- triclinic Cu2Zn3(AsO4)4 (P1, no. 1): DFT-r2SCAN energy separation ΔE to the next valence band 0.07 eV
- tetragonal Li2PbGeO4 (I-42m, no. 121): DFT-HSE06 magnetic moment per atom 0.00 μB per atom
- hexagonal Ni6Sn2Si (P-62m, no. 189): DFT-r2SCAN imaginary dielectric function ε2 (interband only) at 0.5 eV 32, imaginary dielectric function ε2 (interband only) at 0.75 eV 27, imaginary dielectric function ε2 (interband only) at 1 eV 26, imaginary dielectric function ε2 (interband only) at 1.25 eV 33, imaginary dielectric function ε2 (interband only) at 1.5 eV 37, imaginary dielectric function ε2 (interband only) at 2 eV 22
- U3O8 (Ama2): DFT-HSE06 highest U on-site moment magnitude within atom-centered spheres 0.87 μB
- melilite-type Ho2Be2SiO7, hole transport: DFT-HSE06 (remark: The holes are so heavy that they may hop rather than move in bands, which the calculation assumes) S at carrier concentration 1e+18 cm⁻³ and T = 900 K 885 uV/K, S at carrier concentration 1e+19 cm⁻³ and T = 900 K 687 uV/K, S at carrier concentration 1e+20 cm⁻³ and T = 900 K 488 uV/K, S at carrier concentration 1e+21 cm⁻³ and T = 900 K 290 uV/K
- IrZnIn2 (P63/mmc): r²SCAN+SOC (remark: doubtful: it includes the strain energy of another functional's geometry) E_form -0.22 eV per atom
- monoclinic TiIrIn (C2/m, no. 12): DFT-r2SCAN magnitude of the In quadrupole coupling constant 229 MHz, highest-frequency In NQR line 37.9 MHz
- monoclinic Rb2ReO2F4 (C2/m, no. 12): r²SCAN shifted to the HSE06 gap n∞ 1.71, optical dielectric constant 2.92, optical constant n at 589 nm 1.74, birefringence Δn at long wavelengths 0.403, optical birefringence at 589 nm 0.451, Abbe's number 30
- monoclinic SbP2 (C2/m, no. 12): r²SCAN+rVV10 mean imaginary dielectric constant ε₂ due to interband transitions at wavelengths of 800 to 2500 nm 23
- CdI2-type SiS2 (P-3m1, no. 164), n-type conduction: r²SCAN with spin–orbit coupling S at carrier concentration 1e+18 cm⁻³ and T = 300 K -590 uV/K, S at carrier concentration 1e+19 cm⁻³ and T = 300 K -392 uV/K, S at carrier concentration 1e+20 cm⁻³ and T = 300 K -199 uV/K, S at carrier concentration 1e+21 cm⁻³ and T = 300 K -50 uV/K
- RbTaF6 (Fm-3m): PET-MAD-S 1.6+D3(BJ) (machine-learned potential) G_VRH 9.58 GPa, aggregate Young's modulus Y (VRH) 23.88 GPa, single-crystal elastic constant C11 48.20 GPa, single-crystal elastic constant C12 -0.54 GPa, single-crystal elastic constant C44 4.52 GPa, Voigt-Reuss-Hill Poisson ratio ν_VRH 0.246
- orthorhombic SrAmO4 (Pbcm, no. 57): DFT-r2SCAN mean Bader charge on strontium atoms 1.67 e, mean Bader charge on americium atoms 2.55 e, mean Bader charge on oxygen atoms -1.05 e
- monoclinic Cs3BiF7 (Cm, no. 8): r²SCAN shifted to the HSE06 gap direct-transition absorption coefficient α(589 nm) 0.00 per μm
- rhombohedral InAlO2 (R-3m, no. 166), n-type conduction: HSE06 with spin–orbit coupling S at carrier concentration 1e+18 cm⁻³ and T = 600 K -23 uV/K, S at carrier concentration 1e+19 cm⁻³ and T = 600 K -346 uV/K, S at carrier concentration 1e+20 cm⁻³ and T = 600 K -192 uV/K, S at carrier concentration 1e+21 cm⁻³ and T = 600 K -72 uV/K
- Ca2AgCoN2 (Pmmm): r²SCAN shifted to the HSE06 gap n∞ 3.19, optical dielectric constant 10.2, optical constant n at 589 nm 3.46, birefringence Δn at long wavelengths 0.187, optical birefringence at 589 nm 1.226, energy at which direct absorption first reaches 1 per micrometre 1.24 eV
- Fd-3m NdMg2(110) on Pca21 HfO2(110): r²SCAN+rVV10 (remark: this method failed a lab check: work of separation) W_sep 2.01 J m-2